Crystal, Space group, System, Theory, Remark, Result
CsSnSe3, No. 2, "N atom occupying a Se lattice site (N(Se)), Wyckoff site 2i, x = 0.19, y = 0.62, z = 0.61", r2SCAN+rVV10 with HSE06 band edges, -, zero-phonon line for hole capture in charge state -1 1.51 eV; relaxation energy for hole capture in charge state -1 0.47 eV; mean phonon energy E_ph for capture of a hole by the -1 charge state 38 meV; Huang–Rhys factor (lower bound) for hole capture in the -1 charge state 12.4; classical hole capture barrier from the configuration coordinate diagram (initial charge -1) 0.56 eV; emission peak energy for radiative hole capture in charge state -1 1.03 eV
Au2O(SeO3)2, No. 32, vacant Au site (Va(Au)), r2SCAN+rVV10 with HSE06 band edges, further charges may be stable, zero-phonon line for hole capture in charge state 0 1.71 eV; relaxation energy for hole capture in charge state 0 1.73 eV
Ba2GeS4, No. 62, Sb atom occupying a Ge lattice site (Sb(Ge)), r2SCAN+rVV10 with HSE06 band edges, "The perfect crystal gains by a distortion that a defect or a carrier set off in another calculation, so it is probably unstable at 0 K, and these numbers are for the undistorted form", zero-phonon line for hole capture in charge state 0 1.97 eV; classical hole capture barrier from the configuration coordinate diagram (initial charge 0) 0.01 eV
GeAt4O12, No. 2, "vacant O site (Va(O)), Wyckoff site 2i, x = 0.16, y = 0.24, z = 0.88", r2SCAN with HSE06 band edges, further charges may be stable, ZPL energy for electron capture by the +2 charge state 1.93 eV; reorganization energy for electron capture by the q = +2 defect 1.24 eV; mean phonon energy ħω for electron capture at q = +2 33 meV; classical nonradiative multiphonon (NMP) barrier for electron capture in charge state +2 0.10 eV; emission maximum assuming radiative electron capture by a center of charge +2 0.69 eV; 300 K emission peak width (FWHM) for capture of a CBM electron by the +2 charge state 0.63 eV
thortveitite (Sc2Si2O7), C2/m, Co on Sc's site, r2SCAN with HSE06 band edges, -, ZPL energy for electron capture by the 0 charge state 3.76 eV; reorganization energy for electron capture by the q = 0 defect 0.97 eV; mean phonon energy ħω for electron capture at q = 0 83 meV; lower limit of the Huang-Rhys parameter for electron capture at q = 0 11.7; classical nonradiative multiphonon (NMP) barrier for electron capture in charge state 0 2.01 eV; emission maximum assuming radiative electron capture by a center of charge 0 2.79 eV
RbMgAsI6, No. 149, interstitial I (I(i)), r2SCAN+rVV10 with HSE06 band edges, -, zero-phonon line for hole capture in charge state -1 1.68 eV; relaxation energy for hole capture in charge state -1 0.67 eV; emission peak energy for radiative hole capture in charge state -1 1.00 eV; full width at half maximum of the emission band at 300 K for hole capture at charge -1 0.44 eV
α-vanadium pentoxide, No. 59, interstitial Li atom (Li(i)), r2SCAN+rVV10 with HSE06 band edges, further charges may be stable, zero-phonon line for hole capture in charge state 0 2.85 eV; relaxation energy for hole capture in charge state 0 0.38 eV; mean phonon energy E_ph for capture of a hole by the 0 charge state 81 meV; Huang–Rhys factor (lower bound) for hole capture in the 0 charge state 4.7; classical hole capture barrier from the configuration coordinate diagram (initial charge 0) 3.96 eV; emission peak energy for radiative hole capture in charge state 0 2.47 eV
Cd3BeS4, No. 121, "Li atom occupying a Cd lattice site (Li(Cd)), Wyck. 2a, frac. coords. 0 0 0", r2SCAN with HSE06 band edges, -, ZPL energy for electron capture by the 0 charge state 2.24 eV; reorganization energy for electron capture by the q = 0 defect 0.56 eV; mean phonon energy ħω for electron capture at q = 0 33 meV; lower limit of the Huang-Rhys parameter for electron capture at q = 0 17.2; classical nonradiative multiphonon (NMP) barrier for electron capture in charge state 0 1.25 eV; emission maximum assuming radiative electron capture by a center of charge 0 1.68 eV
Sr2LaGaO5, No. 69, "vacant Sr site (Va(Sr)), 8f site at (0.25, 0.25, 0.25)", r2SCAN with HSE06 band edges, further charges may be stable, ZPL energy for electron capture by the -1 charge state 4.08 eV; reorganization energy for electron capture by the q = -1 defect 1.28 eV; mean phonon energy ħω for electron capture at q = -1 36 meV; lower limit of the Huang-Rhys parameter for electron capture at q = -1 35.2; classical nonradiative multiphonon (NMP) barrier for electron capture in charge state -1 1.53 eV; emission maximum assuming radiative electron capture by a center of charge -1 2.80 eV
orthorhombic silicon diselenide, -, B atom occupying a Si lattice site (B(Si)), r2SCAN+rVV10 with HSE06 band edges, -, ZPL energy for electron capture by the 0 charge state 1.72 eV; reorganization energy for electron capture by the q = 0 defect 0.13 eV; emission maximum assuming radiative electron capture by a center of charge 0 1.59 eV; 300 K emission peak width (FWHM) for capture of a CBM electron by the 0 charge state 0.19 eV
K2GeSe3, No. 2, "N atom occupying a Se lattice site (N(Se)), Wyckoff site 2i, x = 0.28, y = 0.96, z = 0.47", r2SCAN+rVV10 with HSE06 band edges, -, ZPL energy for electron capture by the 0 charge state 1.53 eV; reorganization energy for electron capture by the q = 0 defect 0.65 eV; mean phonon energy ħω for electron capture at q = 0 35 meV; lower limit of the Huang-Rhys parameter for electron capture at q = 0 18.4; classical nonradiative multiphonon (NMP) barrier for electron capture in charge state 0 0.30 eV; emission maximum assuming radiative electron capture by a center of charge 0 0.88 eV
monosodium phosphoramidate (NaPO3NH3), No. 173, vacant H site (Va(H)), r2SCAN with HSE06 band edges, -, ZPL energy for electron capture by the 0 charge state 4.75 eV; reorganization energy for electron capture by the q = 0 defect 1.45 eV; mean phonon energy ħω for electron capture at q = 0 134 meV; classical nonradiative multiphonon (NMP) barrier for electron capture in charge state 0 1.87 eV; emission maximum assuming radiative electron capture by a center of charge 0 3.30 eV; 300 K emission peak width (FWHM) for capture of a CBM electron by the 0 charge state 1.04 eV
Sr3B2S6, C2/c, Si on B's site, r2SCAN with HSE06 band edges, -, zero-phonon line for hole capture in charge state 0 1.78 eV; relaxation energy for hole capture in charge state 0 1.05 eV; mean phonon energy E_ph for capture of a hole by the 0 charge state 34 meV; Huang–Rhys factor (lower bound) for hole capture in the 0 charge state 31.4; classical hole capture barrier from the configuration coordinate diagram (initial charge 0) 0.13 eV; emission peak energy for radiative hole capture in charge state 0 0.73 eV
K2Ca6Si4O15, No. 13, interstitial Si (Si(i)), r2SCAN with HSE06 band edges, -, ZPL energy for electron capture by the +4 charge state 4.23 eV; reorganization energy for electron capture by the q = +4 defect 3.10 eV; mean phonon energy ħω for electron capture at q = +4 19 meV; lower limit of the Huang-Rhys parameter for electron capture at q = +4 161.6; classical nonradiative multiphonon (NMP) barrier for electron capture in charge state +4 0.10 eV; emission maximum assuming radiative electron capture by a center of charge +4 1.13 eV
Sr2Sc2(B2O5)(BO3)2, P-1, Mg on Sc's site, r2SCAN with HSE06 band edges, further charges may be stable, ZPL energy for electron capture by the 0 charge state 4.75 eV; reorganization energy for electron capture by the q = 0 defect 1.26 eV; mean phonon energy ħω for electron capture at q = 0 96 meV; lower limit of the Huang-Rhys parameter for electron capture at q = 0 13.1; classical nonradiative multiphonon (NMP) barrier for electron capture in charge state 0 2.41 eV; emission maximum assuming radiative electron capture by a center of charge 0 3.49 eV
GeAsS, No. 52, Cl atom occupying a S lattice site (Cl(S)), r2SCAN+rVV10 with HSE06 band edges, further charges may be stable, zero-phonon line for hole capture in charge state -1 1.62 eV; relaxation energy for hole capture in charge state -1 0.36 eV; mean phonon energy E_ph for capture of a hole by the -1 charge state 21 meV; Huang–Rhys factor (lower bound) for hole capture in the -1 charge state 17.4; classical hole capture barrier from the configuration coordinate diagram (initial charge -1) 1.11 eV; emission peak energy for radiative hole capture in charge state -1 1.26 eV
ErCuS2, No. 62, "vacant S site (Va(S)), Wyckoff 4c, x = 0.3, y = 0.25, z = 0.26", r2SCAN with HSE06 band edges, further charges may be stable, zero-phonon line for hole capture in charge state +1 1.40 eV; relaxation energy for hole capture in charge state +1 0.76 eV; mean phonon energy E_ph for capture of a hole by the +1 charge state 17 meV; Huang–Rhys factor (lower bound) for hole capture in the +1 charge state 44.3; classical hole capture barrier from the configuration coordinate diagram (initial charge +1) 0.14 eV; emission peak energy for radiative hole capture in charge state +1 0.65 eV
Li5TaO5, C2/m, interstitial Li, r2SCAN with HSE06 band edges, further charges may be stable, zero-phonon line for hole capture in charge state 0 4.62 eV; relaxation energy for hole capture in charge state 0 0.73 eV; mean phonon energy E_ph for capture of a hole by the 0 charge state 92 meV; Huang–Rhys factor (lower bound) for hole capture in the 0 charge state 8.0; classical hole capture barrier from the configuration coordinate diagram (initial charge 0) 5.19 eV; emission peak energy for radiative hole capture in charge state 0 3.89 eV
potassium lanthanum sulfide (KLaS2), No. 166, P atom occupying a S lattice site (P(S)), r2SCAN+rVV10 with HSE06 band edges, -, ZPL energy for electron capture by the 0 charge state 1.73 eV; reorganization energy for electron capture by the q = 0 defect 0.49 eV; mean phonon energy ħω for electron capture at q = 0 26 meV; lower limit of the Huang-Rhys parameter for electron capture at q = 0 18.7; classical nonradiative multiphonon (NMP) barrier for electron capture in charge state 0 0.79 eV; emission maximum assuming radiative electron capture by a center of charge 0 1.24 eV
Rb4ThMo4O16, No. 15, interstitial H atom (H(i)), r2SCAN with HSE06 band edges, -, zero-phonon line for hole capture in charge state 0 3.33 eV; relaxation energy for hole capture in charge state 0 1.20 eV; mean phonon energy E_ph for capture of a hole by the 0 charge state 90 meV; classical hole capture barrier from the configuration coordinate diagram (initial charge 0) 0.94 eV; emission peak energy for radiative hole capture in charge state 0 2.13 eV; full width at half maximum of the emission band at 300 K for hole capture at charge 0 0.80 eV
Ga2AlN3, No. 44, N on the Al site (N(Al)), r2SCAN with HSE06 band edges, -, zero-phonon line for hole capture in charge state 0 2.26 eV; relaxation energy for hole capture in charge state 0 1.28 eV; mean phonon energy E_ph for capture of a hole by the 0 charge state 35 meV; Huang–Rhys factor (lower bound) for hole capture in the 0 charge state 36.8; classical hole capture barrier from the configuration coordinate diagram (initial charge 0) 0.19 eV; emission peak energy for radiative hole capture in charge state 0 0.98 eV
La3BO3N2, No. 62, vacant B site (Va(B)), r2SCAN with HSE06 band edges, -, zero-phonon line for hole capture in charge state +1 1.13 eV; classical hole capture barrier from the configuration coordinate diagram (initial charge +1) 0.02 eV
BaSi2O2N2, No. 60, Al atom occupying a Si lattice site (Al(Si)), r2SCAN with HSE06 band edges, further charges may be stable, ZPL energy for electron capture by the 0 charge state 3.36 eV; reorganization energy for electron capture by the q = 0 defect 1.21 eV; mean phonon energy ħω for electron capture at q = 0 78 meV; lower limit of the Huang-Rhys parameter for electron capture at q = 0 15.6; classical nonradiative multiphonon (NMP) barrier for electron capture in charge state 0 0.95 eV; emission maximum assuming radiative electron capture by a center of charge 0 2.15 eV
Y5ScN6, No. 12, "C atom occupying a N lattice site (C(N)), on the 8j site with fractional coordinates 0.24, 0.34, 0.75", r2SCAN with HSE06 band edges, -, zero-phonon line for hole capture in charge state -1 0.77 eV; relaxation energy for hole capture in charge state -1 0.39 eV; mean phonon energy E_ph for capture of a hole by the -1 charge state 50 meV; Huang–Rhys factor (lower bound) for hole capture in the -1 charge state 7.8; classical hole capture barrier from the configuration coordinate diagram (initial charge -1) 0.10 eV; emission peak energy for radiative hole capture in charge state -1 0.39 eV